Calculated properties

Compound & Space group & Functional & Result \\
\hline
K3LaY2Te6 & C2/m & r²SCAN+rVV10 & electrons per atom (filled shells, K 3p) 6.0; band centre from the valence band top (filled shells, K 3p) -13.63 eV; electrons per atom (filled shells, La 5d) 1.8; electrons per atom (filled shells, La 4f) 0.2; band centre from the valence band top (filled shells, La 4f) -0.91 eV; electrons per atom (filled shells, Y 4d) 1.8 \\
Ba6PtAgAu2 & R3 & r2SCAN & electrons per atom (filled shells, Ba 5p) 6.0; band centre from the Fermi level (filled shells, Ba 5p) -14.39 eV; electrons per atom (filled shells, Pt 5d) 9.5; band centre from the Fermi level (filled shells, Pt 5d) -2.98 eV; electrons per atom (filled shells, Ag 4d) 9.9; band centre from the Fermi level (filled shells, Ag 4d) -5.01 eV \\
Ba2MgZn2 & C2/c & r2SCAN & electrons per atom (filled shells, Ba 5p) 6.0; band centre from the Fermi level (filled shells, Ba 5p) -14.17 eV; electrons per atom (filled shells, Zn 3d) 10; band centre from the Fermi level (filled shells, Zn 3d) -7.29 eV \\
Na2Mn2CrO6 & C2 & r²SCAN+U & electrons per atom (filled shells, Mn 3d) 4.9; band centre from the valence band top (filled shells, Mn 3d) -4.34 eV; electrons per atom (filled shells, Cr 3d) 4.1; band centre from the valence band top (filled shells, Cr 3d) -2.50 eV; electrons per atom (filled shells, O 2p) 5.1; band centre from the valence band top (filled shells, O 2p) -3.73 eV \\
Ca2Cu5Zn12 & R-3m & r2SCAN & electrons per atom (filled shells, Cu 3d) 9.8; band centre from the Fermi level (filled shells, Cu 3d) -3.26 eV; electrons per atom (filled shells, Zn 3d) 10; band centre from the Fermi level (filled shells, Zn 3d) -7.63 eV \\
Cs2RbGaSb2 & Ibam & r²SCAN+rVV10 & electrons per atom (filled shells, Ga 4p) 2.0; electrons per atom (filled shells, Sb 5s) 1.6; band centre from the valence band top (filled shells, Sb 5s) -8.14 eV; electrons per atom (filled shells, Sb 5p) 4.2; band centre from the valence band top (filled shells, Sb 5p) -1.19 eV \\
NpSe2BrCl & P-1 & r²SCAN+rVV10 & electrons per atom (filled shells, Np 6d) 2.2; electrons per atom (filled shells, Np 5f) 4.0; band centre from the valence band top (filled shells, Np 5f) -0.61 eV; electrons per atom (filled shells, Se 4p) 4.1; band centre from the valence band top (filled shells, Se 4p) -2.33 eV; electrons per atom (filled shells, Br 4p) 5.3 \\
Li3Y2AcS6 & C2/m & r2SCAN & electrons per atom (filled shells, Y 4d) 1.7; electrons per atom (filled shells, Ac 6d) 1.8; electrons per atom (filled shells, Ac 5f) 0.5; band centre from the valence band top (filled shells, Ac 5f) -2.51 eV; electrons per atom (filled shells, S 3p) 4.9; band centre from the valence band top (filled shells, S 3p) -1.60 eV \\